First-principles data

Task: estimate the DFT-PBEsol result for germanium-site arsenic (next to 2 Ge and 2 Si) in monoclinic Sn$_{3}$Ge$_{4}$Si$_{5}$ (No. 6) (sublattice concentration 1/8).
Answer: density of states N(E) averaged over approximately E$_{F}$ ± 0.4 eV 0.151 states/eV per atom

Q: What does DFT-r2SCAN give for orthorhombic Ti$_{3}$Fe$_{4}$P$_{4}$ (No. 71)?
A: The density of states N(E) averaged over approximately E$_{F}$ ± 0.4 eV is 0.661 states/eV per atom.

Q: What does HISS give for monoclinic MnAg$_{2}$Au$_{6}$Cu$_{2}$ (No. 12)?
A: The density of states N(E) averaged over approximately E$_{F}$ ± 0.4 eV is 0.220 states/eV per atom, the DOS spin polarization near E$_{F}$ is -3.57 % and the largest atomic spin magnetic moment is 4.575 Bohr magnetons.

Q: What does AM05 give for a neutral N interstitial in Ti4C3O (R-3m) (32-atom cell)?
A: The density of states N(E) averaged over approximately E$_{F}$ ± 0.4 eV is 0.324 states/eV per atom.

Task: estimate the vdW-DF result for tetragonal La$_{2}$Ir$_{4}$AsP$_{3}$ (No. 115).
Answer: density of states N(E) averaged over approximately E$_{F}$ ± 0.4 eV 0.486 states/eV per atom

Task: estimate the DFT-PBEsol result for S substituting for N in Ti3InN (Cmmm) (1 in 6).
Answer: density of states N(E) averaged over approximately E$_{F}$ ± 0.4 eV 0.691 states/eV per atom

Task: estimate the DFT-PBEsol result for a 2D form of Hf$_{2}$NbTe$_{6}$.
Answer: density of states N(E) averaged over approximately E$_{F}$ ± 0.4 eV 0.493 states/eV per atom

Task: estimate the DFT-PBEsol result for Hf3ZrO2 (C2/m).
Answer: density of states N(E) averaged over approximately E$_{F}$ ± 0.4 eV 0.407 states/eV per atom, arithmetic mean of the Voigt and Reuss shear moduli 113.2 GPa, VRH-averaged elastic modulus E 280.7 GPa, frequency of the highest optical mode at Γ in the computed cell 453.1 cm^-1, E$_{mix}$ (ref. Zr$_{2}$O and Hf$_{2}$O, both Pnnm) 0.776 meV/atom and ν$_{VRH}$ 0.239

Task: estimate the DFT-HSE06 result for a neutral C vacancy (site 2 of 2) in Hf6ZrC3N4 (C2/m) (42-atom cell).
Answer: density of states N(E) averaged over approximately E$_{F}$ ± 0.4 eV 0.198 states/eV per atom

Q: What does HLE17 give for tetragonal SrPtSn$_{2}$Ge (No. 107)?
A: The density of states N(E) averaged over approximately E$_{F}$ ± 0.4 eV is 0.324 states/eV per atom.

Q: What does SCAN+rVV10 give for cubic lutetium dodecaboride (No. 225)?
A: The density of states N(E) averaged over approximately E$_{F}$ ± 0.4 eV is 0.071 states/eV per atom.

Task: estimate the BEEF-vdW result for cubic Ti$_{6}$AgAu (No. 210) (2/2 superlattice).
Answer: density of states N(E) averaged over approximately E$_{F}$ ± 0.4 eV 1.274 states/eV per atom

Q: What does DFT-r2SCAN give for tetragonal Fe$_{2}$Pt$_{9}$Ag (No. 123)?
A: The density of states N(E) averaged over approximately E$_{F}$ ± 0.4 eV is 0.728 states/eV per atom, the DOS spin polarization near E$_{F}$ is -10.19 % and the largest atomic spin magnetic moment is 3.574 Bohr magnetons.

Q: What does DFT-r2SCAN give for Sr3Fe2O4I2 (I4/mmm)?
A: The density of states N(E) averaged over approximately E$_{F}$ ± 0.4 eV is 0.238 states/eV per atom, the DOS spin polarization near E$_{F}$ is -73.03 %, the arithmetic mean of the Voigt and Reuss shear moduli is 21.67 GPa, the VRH-averaged elastic modulus E is 53.52 GPa, the elastic stiffness c11 is 121.4 GPa and the elastic stiffness c12 is 65.29 GPa.

Q: What does DFT-PBEsol give for TlIn3Ga4C6 (Pm)?
A: The density of states N(E) averaged over approximately E$_{F}$ ± 0.4 eV is 0.088 states/eV per atom.

Q: What does DFT-HSE06 give for monoclinic IrCu$_{11}$ (No. 12)?
A: The density of states N(E) averaged over approximately E$_{F}$ ± 0.4 eV is 0.261 states/eV per atom.

Task: estimate the DFT-r2SCAN result for a neutral vacancy on the indium sublattice (next to 3 Ag, 3 Au and 6 In) in monoclinic Au$_{5}$Ag$_{4}$In$_{3}$ (No. 8) (periodic cell with 36 atoms) (remark: doubtful: a label or description may not fit the structure that was computed).
Answer: density of states N(E) averaged over approximately E$_{F}$ ± 0.4 eV 0.269 states/eV per atom

Task: estimate the r2SCAN+rVV10 result for a neutral vacancy on the lanthanum sublattice in orthorhombic La$_{2}$Ni$_{2}$Ga (No. 65) (periodic cell with 30 atoms).
Answer: density of states N(E) averaged over approximately E$_{F}$ ± 0.4 eV 0.718 states/eV per atom

Q: What does DFT-PBEsol give for O substituting for N (site 2 of 2) in In4N2PAs (R3m) (1 in 8)?
A: The density of states N(E) averaged over approximately E$_{F}$ ± 0.4 eV is 0.137 states/eV per atom.

Task: estimate the DFT-PBEsol result for monoclinic Ru$_{2}$PdNiSiGe$_{3}$ (No. 6).
Answer: density of states N(E) averaged over approximately E$_{F}$ ± 0.4 eV 0.385 states/eV per atom

Q: What does HSE06+D3(BJ) give for monoclinic Zr$_{3}$TiSe$_{2}$Te$_{6}$ (No. 10) (ε$_{biax}$ = -1% in the (001) plane)?
A: The density of states N(E) averaged over approximately E$_{F}$ ± 0.4 eV is 0.229 states/eV per atom, the strain energy E$_{s}$ is 1.610 meV/atom and the mean in-plane stress σ$_{∥}$ (positive = tensile) is -1.051 GPa.

Q: What does r2SCAN+D3(BJ)-ATM give for trigonal Zr$_{3}$InCN (No. 164)?
A: The density of states N(E) averaged over approximately E$_{F}$ ± 0.4 eV is 0.358 states/eV per atom.

Task: estimate the r2SCAN+rVV10 result for a neutral vacancy on the scandium sublattice (site 1 of 2) in tetragonal Sc$_{8}$InS$_{4}$ (No. 87) (periodic cell with 26 atoms).
Answer: density of states N(E) averaged over approximately E$_{F}$ ± 0.4 eV 0.691 states/eV per atom

Task: estimate the DFT-PBEsol result for tetragonal Sc$_{2}$ZrCo$_{3}$ (No. 123).
Answer: density of states N(E) averaged over approximately E$_{F}$ ± 0.4 eV 0.638 states/eV per atom, DOS spin polarization near E$_{F}$ 13.66 %, arithmetic mean of the Voigt and Reuss shear moduli 59.08 GPa, VRH-averaged elastic modulus E 154.0 GPa, elastic stiffness c11 224.2 GPa and elastic stiffness c12 93.31 GPa